{"formula": "AlB2-type scandium diboride", "xc": "SevenNet-l3i5 (machine-learned potential)", "conventional cell volume (3 atoms) [Å³]": 30.20}
{"formula": "Au1 Ni1 Sb2", "sg": "P-3m1", "xc": "PET-OMat-S (machine-learned potential)", "conventional cell volume [Å³]": 83.62, "number of atoms in the cell": 4}
{"formula": "HfV6Rh", "sg": "Pm", "xc": "r²SCAN", "cell volume V (56 atoms) [Å³]": 815.9}
{"formula": "Bi1 Cd1 F6 Rb1", "sg": "P312", "xc": "GGA-PBEsol", "conventional cell volume (9 atoms) [Å³]": 186.2}
{"formula": "Sc3AlN4", "sg": "Cmmm", "xc": "r²SCAN", "conventional cell volume (16 atoms) [Å³]": 171.5}
{"formula": "Na1 Nb1 O4 Rb2", "sg": "I-42m", "xc": "sX-LDA", "cell volume V [Å³]": 312.0, "number of atoms in the cell": 16}
{"formula": "Al1 H6 La1", "sg": "R-3m", "xc": "r²SCAN", "volume of the conventional unit cell (hexagonal axes, 24 atoms) [Å³]": 231.8, "volume per atom [Å³]": 9.660}
{"formula": "Mg3 Pb1 Se6 Zn2", "sg": "Cm", "xc": "GGA-PBEsol", "conventional cell volume (24 atoms) [Å³]": 586.0}
{"formula": "LiPbBi", "sg": "F-43m", "xc": "revPBE", "unit cell volume [Å³]": 417.7, "number of formula units Z": 4}
{"formula": "WC-type molybdenum monocarbide", "xc": "PET-OMAD-S (machine-learned potential)", "unit-cell volume (Z = 1) [Å³]": 20.33, "volume per atom [Å³]": 10.16}
{"formula": "Co1 Ni4 Ra2 Si4", "sg": "C2/m", "xc": "r²SCAN", "unit cell volume (Z = 2) [Å³]": 416.9, "volume per atom [Å³]": 18.95}
{"formula": "Bi1 Mg1 Ta1", "sg": "P4/nmm", "xc": "r²SCAN", "conventional cell volume [Å³]": 134.3, "number of formula units Z": 2}